[r2SCAN+rVV10] TlAuPSe2S (C2/m): energy above hull = 3 meV/atom, cohesive energy = 3.32 eV/atom, density = 6.80 g/cm³, formation energy with spin-orbit coupling = -0.251 eV/atom
[DFT-r2SCAN] Ge2 Pt7 Sn1 (No. 139): absorption of a small sphere in water (400 to 700 nm) = 14 μm²/μm³, absorption of a small sphere in water (700 to 1350 nm) = 4.3 μm²/μm³
[perturbation theory (r2SCAN)] As1 Bi3 O12 W2 (No. 1): electronic permittivity, as AMSET was given it = 5.3
[HSE06+SOC] Ga2 S2 Se1 (No. 44), holes in the valence band: highest power factor over relaxation time (with a coefficient of at least 100 microvolt per K, 300 K) = 11 ×10¹⁰ W/(m K² s)